Simulation summary

W3SSe5 in P3m1 / GFN1-xTB (tight binding) / K0 64 GPa